DFT results

When interstitial Zr in c-Zr3N4 [I-43d] is calculated with r²SCAN with HSE06 band edges (remark: further charges may be stable), the number of unpaired electrons in the +4 charge state is 0.00, the number of unpaired electrons in the +2 charge state is 0.00 and the number of unpaired electrons in the +1 charge state is 1.
We ran r²SCAN with HSE06 band edges on N on S's site in zinc-blende BeS [F-43m] (remark: further charges may be stable) and found that its number of unpaired electrons in the 0 charge state is 1 and its number of unpaired electrons in the -1 charge state is 0.00.
When a lanthanum-on-strontium substitution (LaSr) in tristrontium tungstate [#14] (site 2a at 0 0 0) is calculated with r²SCAN with HSE06 band edges (remark: further charges may be stable), the number of unpaired electrons in the +1 charge state is 0.00 and the number of unpaired electrons in the 0 charge state is 1.
When a tin-on-bismuth substitution (SnBi) in barium bismuth indium selenide (Ba<sub>2</sub>BiInSe<sub>5</sub>) [#36] is calculated with r²SCAN+rVV10 with HSE06 band edges, the number of unpaired electrons in the +1 charge state is 0.00, the number of unpaired electrons in the 0 charge state is 1 and the number of unpaired electrons in the -1 charge state is 0.00.
When a nitrogen-on-sulfur substitution (NS) in Cd<sub>3</sub>TeS<sub>2</sub> [#43] (site 8a at 0 0 0.64) is calculated with r²SCAN+rVV10 with HSE06 band edges (remark: further charges may be stable), the number of unpaired electrons in the 0 charge state is 1 and the number of unpaired electrons in the -1 charge state is 0.00.
When hydrogen in an interstitial position (H<sub>i</sub>) in barium strontium tungsten oxide (Ba<sub>2</sub>SrWO<sub>6</sub>) [#148] is calculated with r²SCAN with HSE06 band edges, the number of unpaired electrons in the +1 charge state is 0.00, the number of unpaired electrons in the 0 charge state is 1 and the number of unpaired electrons in the -1 charge state is 0.00.
When a niobium-on-thorium substitution (NbTh) in rubidium thorium molybdenum oxide (Rb<sub>4</sub>ThMo<sub>4</sub>O<sub>16</sub>) [#15] is calculated with r²SCAN with HSE06 band edges, the number of unpaired electrons in the +1 charge state is 0.00, the number of unpaired electrons in the 0 charge state is 1, the number of unpaired electrons in the -1 charge state is 2 and the number of unpaired electrons in the -2 charge state is 3.
When a vacant arsenic site (VAs) in strontium zinc arsenide (Sr<sub>2</sub>Zn<sub>2</sub>As<sub>3</sub>) [#12] (site 4i at 0.43 0 0.38) is calculated with r²SCAN with HSE06 band edges, the number of unpaired electrons in the +1 charge state is 0.00, the number of unpaired electrons in the 0 charge state is 1 and the number of unpaired electrons in the -1 charge state is 0.00.
When a lithium-on-calcium substitution (LiCa) in okayamalite (Ca<sub>2</sub>SiB<sub>2</sub>O<sub>7</sub>) is calculated with r²SCAN with HSE06 band edges (remark: further charges may be stable), the number of unpaired electrons in the 0 charge state is 1 and the number of unpaired electrons in the -1 charge state is 0.00.
We ran r²SCAN with HSE06 band edges on a sulfur-on-oxygen substitution (SO) in YScO<sub>2</sub>(O<sub>2</sub>) [#8] (site 2a at 0.78 0 0.66) and found that its number of unpaired electrons in the +4 charge state is 0.00, its number of unpaired electrons in the +3 charge state is 1, its number of unpaired electrons in the +2 charge state is 0.00 and its number of unpaired electrons in the 0 charge state is 0.00.
When a lanthanum-on-strontium substitution (LaSr) in strontium gallium phosphide (Sr<sub>3</sub>Ga<sub>2</sub>P<sub>4</sub>) [#15] (site 4e at 0 0.1 0.25) is calculated with r²SCAN with HSE06 band edges, the number of unpaired electrons in the +1 charge state is 0.00 and the number of unpaired electrons in the 0 charge state is 1.
We ran r²SCAN with HSE06 band edges on a sulfur-on-nitrogen substitution (SN) in Si<sub>2</sub>(CN<sub>2</sub>)N<sub>2</sub> [#41] (site 8b at 0.03 0.09 0.06) and found that its number of unpaired electrons in the +1 charge state is 0.00, its number of unpaired electrons in the 0 charge state is 1 and its number of unpaired electrons in the -1 charge state is 0.00.
We ran r²SCAN with HSE06 band edges on a vacant niobium site (VNb) in cubic double perovskite strontium aluminum niobate and found that its number of unpaired electrons in the +3 charge state is 0.00, its number of unpaired electrons in the +1 charge state is 0.00, its number of unpaired electrons in the 0 charge state is 1, its number of unpaired electrons in the -1 charge state is 0.00 and its number of unpaired electrons in the -5 charge state is 0.00.
When interstitial P in chalcopyrite InGaP2 [I-42d] is calculated with r²SCAN with HSE06 band edges, the number of unpaired electrons in the +1 charge state is 0.00, the number of unpaired electrons in the 0 charge state is 1 and the number of unpaired electrons in the -1 charge state is 0.00.
We ran r²SCAN+rVV10 with HSE06 band edges on a Sn monovacancy in CuLa3Se7Sn [P6_3, hexagonal] (remark: further charges may be stable) and found that its number of unpaired electrons in the +1 charge state is 1, its number of unpaired electrons in the 0 charge state is 0.00, its number of unpaired electrons in the -2 charge state is 0.00 and its number of unpaired electrons in the -4 charge state is 0.00.
When O vacancy in UO3 [Pm-3m] is calculated with r²SCAN with HSE06 band edges (remark: further charges may be stable; The perfect crystal gains by a distortion that a defect or a carrier set off in another calculation, so it is probably unstable at 0 K, and these numbers are for the undistorted form), the number of unpaired electrons in the +2 charge state is 0.00, the number of unpaired electrons in the +1 charge state is 1 and the number of unpaired electrons in the 0 charge state is 2.
We ran r²SCAN with HSE06 band edges on interstitial O in M-type LuTaO4 [C2/c] (remark: further charges may be stable) and found that its number of unpaired electrons in the +2 charge state is 0.00, its number of unpaired electrons in the +1 charge state is 1, its number of unpaired electrons in the 0 charge state is 0.00 and its number of unpaired electrons in the -2 charge state is 0.00.
We ran r²SCAN with HSE06 band edges on interstitial W in anatase TiO2 [I41/amd] (remark: further charges may be stable) and found that its number of unpaired electrons in the +6 charge state is 0.00, its number of unpaired electrons in the +5 charge state is 1, its number of unpaired electrons in the +4 charge state is 0.00 and its number of unpaired electrons in the +2 charge state is 0.00.
We ran r²SCAN with HSE06 band edges on a vacant selenium site (VSe) in BaAgSeF [#129] and found that its number of unpaired electrons in the +2 charge state is 0.00, its number of unpaired electrons in the +1 charge state is 1 and its number of unpaired electrons in the 0 charge state is 0.00.
We ran r²SCAN with HSE06 band edges on a carbon-on-oxygen substitution (CO) in lanthanum molybdenum oxide (La<sub>2</sub>MoO<sub>6</sub>) [#142] (site 32g at 0.17 0.08 0.84) and found that its number of unpaired electrons in the +4 charge state is 0.00, its number of unpaired electrons in the +3 charge state is 1, its number of unpaired electrons in the +2 charge state is 0.00, its number of unpaired electrons in the +1 charge state is 1 and its number of unpaired electrons in the 0 charge state is 0.00.
When an arsenic-on-silicon substitution (AsSi) in Cd<sub>2</sub>GeSiP<sub>4</sub> [#82] is calculated with r²SCAN with HSE06 band edges, the number of unpaired electrons in the +1 charge state is 0.00, the number of unpaired electrons in the 0 charge state is 1 and the number of unpaired electrons in the -1 charge state is 0.00.
We ran r²SCAN+rVV10 with HSE06 band edges on a strontium self-interstitial (Sr<sub>i</sub>) in strontium zinc phosphide (Sr<sub>2</sub>ZnP<sub>2</sub>) [#36] (remark: further charges may be stable) and found that its number of unpaired electrons in the +2 charge state is 0.00, its number of unpaired electrons in the +1 charge state is 1 and its number of unpaired electrons in the 0 charge state is 0.00.
We ran r²SCAN+rVV10 with HSE06 band edges on a cadmium self-interstitial (Cd<sub>i</sub>) in ordered Cd<sub>0.5</sub>Zn<sub>0.5</sub>Te [#156] (remark: further charges may be stable) and found that its number of unpaired electrons in the +2 charge state is 0.00, its number of unpaired electrons in the +1 charge state is 1 and its number of unpaired electrons in the 0 charge state is 0.00.
We ran r²SCAN with HSE06 band edges on P on Si's site in Cu2CdSiTeSe3 [Cm] and found that its number of unpaired electrons in the +1 charge state is 0.00, its number of unpaired electrons in the 0 charge state is 1 and its number of unpaired electrons in the -1 charge state is 0.00.
When interstitial O in CsScMo2O8 [P-3m1] is calculated with r²SCAN with HSE06 band edges, the number of unpaired electrons in the +2 charge state is 0.00, the number of unpaired electrons in the +1 charge state is 1, the number of unpaired electrons in the 0 charge state is 0.00, the number of unpaired electrons in the -1 charge state is 1 and the number of unpaired electrons in the -2 charge state is 0.00.
When Si vacancy in Ag2HgSiS4 [Pmn21] is calculated with r²SCAN with HSE06 band edges (remark: further charges may be stable), the number of unpaired electrons in the +2 charge state is 0.00, the number of unpaired electrons in the 0 charge state is 0.00, the number of unpaired electrons in the -2 charge state is 0.00, the number of unpaired electrons in the -3 charge state is 1 and the number of unpaired electrons in the -4 charge state is 0.00.
We ran r²SCAN with HSE06 band edges on S vacancy in HfOS [P213] (remark: further charges may be stable) and found that its number of unpaired electrons in the +2 charge state is 0.00, its number of unpaired electrons in the +1 charge state is 1 and its number of unpaired electrons in the 0 charge state is 0.00.
We ran r²SCAN with HSE06 band edges on a vacant bismuth site (VBi) in BiSc(BO<sub>3</sub>)<sub>2</sub> [#148] and found that its number of unpaired electrons in the +1 charge state is 0.00, its number of unpaired electrons in the -2 charge state is 1 and its number of unpaired electrons in the -3 charge state is 0.00.
We ran r²SCAN+rVV10 with HSE06 band edges on an yttrium self-interstitial (Y<sub>i</sub>) in Y<sub>2</sub>TeSe<sub>2</sub> [#71] (remark: further charges may be stable) and found that its number of unpaired electrons in the +3 charge state is 0.00, its number of unpaired electrons in the +2 charge state is 1 and its number of unpaired electrons in the +1 charge state is 2.
When a selenium self-interstitial (Se<sub>i</sub>) in lanthanum oxyselenide [#164] is calculated with r²SCAN with HSE06 band edges, the number of unpaired electrons in the +2 charge state is 0.00, the number of unpaired electrons in the 0 charge state is 0.00, the number of unpaired electrons in the -1 charge state is 1 and the number of unpaired electrons in the -2 charge state is 0.00.
When Cu on Al's site in AgCuAl2Te4 [I-42m] is calculated with r²SCAN+rVV10 with HSE06 band edges (remark: further charges may be stable), the number of unpaired electrons in the -1 charge state is 1 and the number of unpaired electrons in the -2 charge state is 0.00.
We ran r²SCAN+rVV10 with HSE06 band edges on O on P's site in Sr2ZnBiP [P21/m] and found that its number of unpaired electrons in the +1 charge state is 0.00, its number of unpaired electrons in the 0 charge state is 1 and its number of unpaired electrons in the -1 charge state is 0.00.